LDA run on rock-salt YSe (Fm-3m) finished: conventional cell volume = 179.1 Å³, number of formula units Z = 4, volume per atom = 22.38 Å³
PBE+D3(BJ) run on B5InN6 (P3m1) finished: conventional cell volume (12 atoms) = 128.4 Å³